Calculated properties

Task: estimate the r²SCAN+U result for monoclinic Co3F8 in P2.
Answer: total magnetic moment 0.00 μB per formula unit

Q: What does r²SCAN+rVV10 give for triclinic PbSn3(SO4)4F8 in P1?
A: The total spin moment per formula unit is 0.00 μB.

Task: estimate the r2SCAN meta-GGA result for monoclinic RuTaO4 in P2/c (remark: another spin order may be lower).
Answer: total magnetic moment per formula unit 1.00 μB

Q: What does r²SCAN+rVV10 give for tetragonal dilanthanum triselenide (La2Se3) in I-42d?
A: The net magnetic moment is 0.00 μB per formula unit.

Task: estimate the r²SCAN+U result for Fr2BiCu3F11 in Cm (remark: the magnetic order is undecided).
Answer: total spin moment 0.00 μB per formula unit

Q: What does HSE06 hybrid DFT give for orthorhombic GeB3 in Imma?
A: The total magnetic moment per formula unit is 0.00 μB.

Task: estimate the rev-vdW-DF2 result for monoclinic K2(NH3)H2 in Cm.
Answer: total magnetic moment 0.00 μB/formula unit

Task: estimate the r2SCAN meta-GGA result for Co3Ni2Pt in C2.
Answer: magnetic moment 7.48 μB per formula unit

Q: What does r²SCAN+rVV10 give for ZnHBr in P212121?
A: The magnetic moment is 0.00 μB/formula unit.

Q: What does r2SCAN meta-GGA give for orthorhombic NiPtGeSi in Pmn2_1?
A: The total magnetic moment is 0.00 μB per formula unit.

Task: estimate the r2SCAN meta-GGA result for Ti8Ir4PtAu3Zn2 in Cmmm (remark: the magnetic order is undecided).
Answer: net magnetic moment 0.87 μB/formula unit

Q: What does r²SCAN+rVV10 give for NaInTe2 in I4/mcm?
A: The total magnetic moment is 0.00 μB per formula unit.

Q: What does r2SCAN meta-GGA give for hexagonal Sm3MnAlS7 in P6_3 (remark: 4f moments left out)?
A: The magnetic moment is 0.00 μB/formula unit.

Q: What does r2SCAN meta-GGA give for rhombohedral LiFeTi2O6 in R3 (remark: not the ground state)?
A: The magnetic moment is 5.0 μB per formula unit.

Task: estimate the HSE06 hybrid DFT result for FeNiSi2 in P4/mmm (remark: another spin order may be lower).
Answer: magnetic moment 1.62 μB per formula unit

Task: estimate the GGA-PBE result for hexagonal NaPt in P-6m2.
Answer: net moment 0.00 μB/formula unit

Q: What does r2SCAN meta-GGA give for tetragonal lanthanum(II) chloride (LaCl2) in I4/mmm?
A: The total spin moment per formula unit is 0.00 μB.

Task: estimate the GGA-PBEsol result for tetragonal Ba3Sc2O5S in P4/mmm.
Answer: net magnetic moment 0.00 μB/formula unit

Q: What does GGA-PBEsol give for trigonal NbCo2 in P-3m1 (remark: another spin order may be lower)?
A: The total spin moment is 2.67 μB per formula unit.

Q: What does r2SCAN meta-GGA give for monoclinic lanthanum(III) iodide (LaI3) in P2_1/m?
A: The magnetic moment per formula unit is 0.00 μB.

Q: What does r2SCAN meta-GGA give for cubic AgGeF3 in P2_13?
A: The total spin moment is 0.00 μB/formula unit.

Q: What does r2SCAN meta-GGA give for trigonal Hf2Zr2O in P-3?
A: The total magnetic moment is 0.00 μB per formula unit.

Q: What does r2SCAN meta-GGA give for monoclinic Mn2CoO6 in C2/m (remark: not the ground state)?
A: The total magnetic moment is 7.00 μB per formula unit.

Q: What does r2SCAN meta-GGA give for hexagonal calcium magnesium silicide (CaMgSi) in P6_3/mmc?
A: The total spin moment per formula unit is 0.00 μB.